At the r2SCAN meta-GGA level, HfRh4Zn2In (P4/mmm) shows a number of 5s electrons per indium atom in filled states of 1.1, an indium 5s band centre (filled states only, Fermi level at zero) of -6.70 eV, a number of 5p electrons per indium atom in filled states of 2.4 and an indium 5p band centre (filled states only, Fermi level at zero) of -3.73 eV.
At the r2SCAN meta-GGA level, HfMnGa (P63/mmc, hexagonal) shows a number of 5d electrons per hafnium atom in filled states of 3.2, a hafnium 5d band centre (filled states only, Fermi level at zero) of -2.25 eV, a number of 3d electrons per manganese atom in filled states of 5.6, a manganese 3d band centre (filled states only, Fermi level at zero) of -2.87 eV, a number of 4s electrons per gallium atom in filled states of 1.2 and a gallium 4s band centre (filled states only, Fermi level at zero) of -7.10 eV.
At the r2SCAN meta-GGA level, TaNi3Pd2 (Cmmm) shows a number of 5d electrons per tantalum atom in filled states of 3.9, a tantalum 5d band centre (filled states only, Fermi level at zero) of -3.53 eV, a number of 3d electrons per nickel atom in filled states of 8.8, a nickel 3d band centre (filled states only, Fermi level at zero) of -1.80 eV, a number of 4d electrons per palladium atom in filled states of 9.2 and a palladium 4d band centre (filled states only, Fermi level at zero) of -3.70 eV.
At the r2SCAN meta-GGA level, SrCuAu (P-6m2, hexagonal) shows a number of 3d electrons per copper atom in filled states of 9.9, a copper 3d band centre (filled states only, Fermi level at zero) of -2.65 eV, a number of 5d electrons per gold atom in filled states of 9.8 and a gold 5d band centre (filled states only, Fermi level at zero) of -4.92 eV.
At the r2SCAN meta-GGA level, La2Cu4AgGe3 (P-4m2, tetragonal) shows a number of 5d electrons per lanthanum atom in filled states of 2.3, a lanthanum 5d band centre (filled states only, Fermi level at zero) of -2.57 eV, a number of 4f electrons per lanthanum atom in filled states of 0.2, a lanthanum 4f band centre (filled states only, Fermi level at zero) of -1.90 eV, a number of 3d electrons per copper atom in filled states of 9.7 and a copper 3d band centre (filled states only, Fermi level at zero) of -3.27 eV.
At the r²SCAN+U level, AgFe(CO3)2 (R-3, rhombohedral) shows a number of 4d electrons per silver atom in filled states of 9.9, an occupied Ag 4d band center relative to the valence band maximum of -1.08 eV, a number of 3d electrons per iron atom in filled states of 5.6, an occupied Fe 3d band center relative to the valence band maximum of -6.70 eV, a number of 2p electrons per carbon atom in filled states of 1.4 and an occupied C 2p band center relative to the valence band maximum of -7.18 eV.
At the r²SCAN+rVV10 level, Tl2HgI8 (C2/m, monoclinic) shows a number of 5d electrons per mercury atom in filled states of 10, an occupied Hg 5d band center relative to the valence band maximum of -6.18 eV, a number of 6s electrons per thallium atom in filled states of 1.3, an occupied Tl 6s band center relative to the valence band maximum of -6.31 eV, a number of 6p electrons per thallium atom in filled states of 1.6 and a number of 5p electrons per iodine atom in filled states of 5.2.
According to r2SCAN meta-GGA, BaHf4(PO4)6 (R-3, rhombohedral) has a number of 5p electrons per barium atom in filled states of 6.0, an occupied Ba 5p band center relative to the valence band maximum of -10.44 eV, a number of 5d electrons per hafnium atom in filled states of 1.7, an occupied Hf 5d band center relative to the valence band maximum of -3.80 eV, a number of 3p electrons per phosphorus atom in filled states of 1.0 and an occupied P 3p band center relative to the valence band maximum of -4.92 eV.
At the r²SCAN+rVV10 level, MnSn2Te3 (Pnma) shows a number of 3d electrons per manganese atom in filled states of 5.4, an occupied Mn 3d band center relative to the valence band maximum of -3.62 eV, a number of 5s electrons per tin atom in filled states of 1.9, an occupied Sn 5s band center relative to the valence band maximum of -6.37 eV, a number of 5p electrons per tin atom in filled states of 2.0 and a number of 5s electrons per tellurium atom in filled states of 1.8.
According to r2SCAN meta-GGA, YFe3CoB (P6/mmm, hexagonal) has a number of 4d electrons per yttrium atom in filled states of 2.2, an yttrium 4d band centre (filled states only, Fermi level at zero) of -2.52 eV, a number of 3d electrons per iron atom in filled states of 6.7, an iron 3d band centre (filled states only, Fermi level at zero) of -2.63 eV, a number of 3d electrons per cobalt atom in filled states of 7.7 and a cobalt 3d band centre (filled states only, Fermi level at zero) of -2.72 eV.
According to r2SCAN meta-GGA, LaNi2Zn2 (I4/mmm) has a number of 5d electrons per lanthanum atom in filled states of 2.6, a lanthanum 5d band centre (filled states only, Fermi level at zero) of -2.50 eV, a number of 4f electrons per lanthanum atom in filled states of 0.2, a lanthanum 4f band centre (filled states only, Fermi level at zero) of -1.70 eV, a number of 3d electrons per nickel atom in filled states of 9.0 and a nickel 3d band centre (filled states only, Fermi level at zero) of -1.78 eV.
According to r²SCAN+rVV10, Cs5TaO4F2 (Amm2, orthorhombic) has a number of 2p electrons per fluorine atom in filled states of 5.8 and an occupied F 2p band center relative to the valence band maximum of -1.72 eV.
At the r²SCAN+rVV10 level, Ba2CdO2I2 (C2/m) shows a number of 5p electrons per barium atom in filled states of 6.0, an occupied Ba 5p band center relative to the valence band maximum of -10.58 eV, a number of 4d electrons per cadmium atom in filled states of 9.9, an occupied Cd 4d band center relative to the valence band maximum of -6.76 eV, a number of 2p electrons per oxygen atom in filled states of 5.4 and an occupied O 2p band center relative to the valence band maximum of -0.78 eV.
At the r²SCAN+rVV10 level, Cs3VO3S (P21/m, monoclinic) shows a number of 3p electrons per sulfur atom in filled states of 5.1 and an occupied S 3p band center relative to the valence band maximum of -0.68 eV.
At the r2SCAN meta-GGA level, V2IrGa (Immm, orthorhombic) shows a number of 4p electrons per gallium atom in filled states of 2.5 and a gallium 4p band centre (filled states only, Fermi level at zero) of -4.01 eV.
According to r2SCAN meta-GGA, La5NiAg2 (Pbam, orthorhombic) has a number of 4d electrons per silver atom in filled states of 9.7 and a silver 4d band centre (filled states only, Fermi level at zero) of -5.18 eV.
According to r²SCAN+rVV10, ordered Mg0.75Cd0.25Po (P-43m, cubic) has a number of 4d electrons per cadmium atom in filled states of 10, an occupied Cd 4d band center relative to the valence band maximum of -8.09 eV, a number of 6p electrons per polonium atom in filled states of 5.2 and an occupied Po 6p band center relative to the valence band maximum of -1.56 eV.
At the r2SCAN meta-GGA level, Ru2ZnGa2 (P4/mbm) shows a number of 4p electrons per gallium atom in filled states of 2.1 and a gallium 4p band centre (filled states only, Fermi level at zero) of -3.73 eV.
At the r2SCAN meta-GGA level, YRh2Ga (P4/mmm, tetragonal) shows a number of 4d electrons per yttrium atom in filled states of 2.1, an yttrium 4d band centre (filled states only, Fermi level at zero) of -3.21 eV, a number of 4d electrons per rhodium atom in filled states of 8.4, a rhodium 4d band centre (filled states only, Fermi level at zero) of -2.57 eV, a number of 4s electrons per gallium atom in filled states of 1.1 and a gallium 4s band centre (filled states only, Fermi level at zero) of -7.25 eV.
At the r2SCAN meta-GGA level, K2RuTe3O12 (R-3m) shows a number of 3p electrons per potassium atom in filled states of 6.0, an occupied K 3p band center relative to the valence band maximum of -12.89 eV, a number of 4d electrons per ruthenium atom in filled states of 5.8, an occupied Ru 4d band center relative to the valence band maximum of -3.45 eV, a number of 5s electrons per tellurium atom in filled states of 0.7 and an occupied Te 5s band center relative to the valence band maximum of -11.11 eV.
At the r2SCAN meta-GGA level, Mg3PdIn3Ge2 (P-62m, hexagonal) shows a number of 4s electrons per germanium atom in filled states of 1.5, a germanium 4s band centre (filled states only, Fermi level at zero) of -8.61 eV, a number of 4p electrons per germanium atom in filled states of 3.6 and a germanium 4p band centre (filled states only, Fermi level at zero) of -2.91 eV.
At the r2SCAN meta-GGA level, TbNiGa (Pnma, orthorhombic) shows a number of 5d electrons per terbium atom in filled states of 2.2, a terbium 5d band centre (filled states only, Fermi level at zero) of -2.44 eV, a number of 3d electrons per nickel atom in filled states of 8.8, a nickel 3d band centre (filled states only, Fermi level at zero) of -1.87 eV, a number of 4s electrons per gallium atom in filled states of 1.2 and a gallium 4s band centre (filled states only, Fermi level at zero) of -6.68 eV.
According to r2SCAN meta-GGA, Cs2SrCeO4 (P2/m, monoclinic) has a number of 5p electrons per cesium atom in filled states of 5.9, an occupied Cs 5p band center relative to the valence band maximum of -8.06 eV, a number of 5d electrons per cerium atom in filled states of 1.5, an occupied Ce 5d band center relative to the valence band maximum of -1.72 eV, a number of 4f electrons per cerium atom in filled states of 0.9 and an occupied Ce 4f band center relative to the valence band maximum of -0.64 eV.
At the r2SCAN meta-GGA level, Rb2PbCr2O8 (R-3m) shows a number of 3d electrons per chromium atom in filled states of 3.9, an occupied Cr 3d band center relative to the valence band maximum of -3.60 eV, a number of 2p electrons per oxygen atom in filled states of 4.7 and an occupied O 2p band center relative to the valence band maximum of -2.04 eV.
According to r2SCAN meta-GGA, Fe5Pt4 (I4/mmm) has a number of 3d electrons per iron atom in filled states of 6.6, an iron 3d band centre (filled states only, Fermi level at zero) of -3.20 eV, a number of 5d electrons per platinum atom in filled states of 9.1 and a platinum 5d band centre (filled states only, Fermi level at zero) of -3.71 eV.
According to r2SCAN meta-GGA, Sc6RuPd5 (Cmmm, orthorhombic) has a number of 3d electrons per scandium atom in filled states of 1.7, a scandium 3d band centre (filled states only, Fermi level at zero) of -2.47 eV, a number of 4d electrons per ruthenium atom in filled states of 7.6, a ruthenium 4d band centre (filled states only, Fermi level at zero) of -2.20 eV, a number of 4d electrons per palladium atom in filled states of 9.3 and a palladium 4d band centre (filled states only, Fermi level at zero) of -3.78 eV.
At the r2SCAN meta-GGA level, Eu4N2HBr (R-3m, rhombohedral) shows a number of 5d electrons per europium atom in filled states of 1.2, a europium 5d band centre (filled states only, Fermi level at zero) of -2.74 eV, a number of 4f electrons per europium atom in filled states of 6.8, a europium 4f band centre (filled states only, Fermi level at zero) of -0.34 eV, a number of 2p electrons per nitrogen atom in filled states of 4.0 and a nitrogen 2p band centre (filled states only, Fermi level at zero) of -2.58 eV.
At the r²SCAN+rVV10 level, RbTl2CdCl5 (Immm, orthorhombic) shows a number of 4p electrons per rubidium atom in filled states of 6.0, an occupied Rb 4p band center relative to the valence band maximum of -9.59 eV, a number of 6s electrons per thallium atom in filled states of 2.0, an occupied Tl 6s band center relative to the valence band maximum of -3.15 eV, a number of 6p electrons per thallium atom in filled states of 0.7 and a number of 4d electrons per cadmium atom in filled states of 10.
At the r2SCAN meta-GGA level, PdSiS (Pca21) shows a number of 4d electrons per palladium atom in filled states of 9.0, an occupied Pd 4d band center relative to the valence band maximum of -3.73 eV, a number of 3p electrons per silicon atom in filled states of 2.4, an occupied Si 3p band center relative to the valence band maximum of -3.68 eV, a number of 3p electrons per sulfur atom in filled states of 4.6 and an occupied S 3p band center relative to the valence band maximum of -3.58 eV.
According to r²SCAN+rVV10, SrCuBiAs (P4/nmm, tetragonal) has a number of 4s electrons per arsenic atom in filled states of 1.8, an arsenic 4s band centre (filled states only, Fermi level at zero) of -10.92 eV, a number of 4p electrons per arsenic atom in filled states of 4.4 and an arsenic 4p band centre (filled states only, Fermi level at zero) of -2.77 eV.
At the r²SCAN+rVV10 level, CsSn2Cl5 (I4/mcm) shows a number of 5p electrons per cesium atom in filled states of 6.0, an occupied Cs 5p band center relative to the valence band maximum of -6.54 eV, a number of 5s electrons per tin atom in filled states of 1.9, an occupied Sn 5s band center relative to the valence band maximum of -4.21 eV, a number of 5p electrons per tin atom in filled states of 1.4 and a number of 3p electrons per chlorine atom in filled states of 5.5.
According to r²SCAN+U+rVV10, C8H18Cl3FeN2O6 (C2, monoclinic) has a number of 2p electrons per nitrogen atom in filled states of 3.3, an occupied N 2p band center relative to the valence band maximum of -7.13 eV, a number of 1s electrons per hydrogen atom in filled states of 0.6, an occupied H 1s band center relative to the valence band maximum of -5.76 eV, a number of 3d electrons per iron atom in filled states of 5.7 and an occupied Fe 3d band center relative to the valence band maximum of -5.80 eV.